Calculated properties

[first-order quasi-harmonic phonons in HSE06 (with r2SCAN's k-mesh correction)] Mg₄P₆N₁₂Te (space group P6₃mc): Reuss bulk modulus BR at room temperature (HSE06) = 149.6 GPa, average linear CTE (300–1000 K, HSE06) = 3.0 10⁻⁶/K, average linear thermal expansion coefficient at room temperature (HSE06) = 1.5 10⁻⁶/K, mode-averaged Gruneisen parameter ⟨γ⟩ from HSE06 at room temperature = 0.39, Cp(300 K) from HSE06 = 347 J/(mol K), HSE06-calculated thermal pressure slope αV·KT at room temperature = 0.68 MPa/K
[first-order quasi-harmonic phonons in HSE06 (with r2SCAN's k-mesh correction)] PrBO₃ (space group P1̄): Reuss bulk modulus BR at room temperature (HSE06) = 94.1 GPa, average linear CTE (300–1000 K, HSE06) = 9.8 10⁻⁶/K, average linear thermal expansion coefficient at room temperature (HSE06) = 8.8 10⁻⁶/K, mode-averaged Gruneisen parameter ⟨γ⟩ from HSE06 at room temperature = 1.14, Cp(300 K) from HSE06 = 83.5 J/(mol K), HSE06-calculated thermal pressure slope αV·KT at room temperature = 2.45 MPa/K
[first-order quasi-harmonic phonons in HSE06 (with r2SCAN's k-mesh correction)] Sr3GaN3 (space group P63/m): Reuss bulk modulus BR at room temperature (HSE06) = 59.6 GPa, average linear CTE (300–1000 K, HSE06) = 13.3 10⁻⁶/K, average linear thermal expansion coefficient at room temperature (HSE06) = 12.3 10⁻⁶/K, mode-averaged Gruneisen parameter ⟨γ⟩ from HSE06 at room temperature = 1.25, Cp(300 K) from HSE06 = 151.2 J/(mol K), HSE06-calculated thermal pressure slope αV·KT at room temperature = 2.31 MPa/K
[first-order quasi-harmonic phonons in HSE06 (with r2SCAN's k-mesh correction)] ZnInAlTe₄ (space group I4̄): Reuss bulk modulus BR at room temperature (HSE06) = 27.9 GPa, average linear thermal expansion coefficient at room temperature (HSE06) = 9.0 10⁻⁶/K, mode-averaged Gruneisen parameter ⟨γ⟩ from HSE06 at room temperature = 0.65, Cp(300 K) from HSE06 = 167.3 J/(mol K), HSE06-calculated thermal pressure slope αV·KT at room temperature = 0.77 MPa/K, V(300 K) from first-order QHA with HSE06 = 33.23 A^3/atom